La2YMg2 (I4/mmm) by r2SCAN → magnetic moment 0.00 μB per formula unit
ZnTh2As2O2 (P-4m2) by r2SCAN → magnetic moment 0.00 μB per formula unit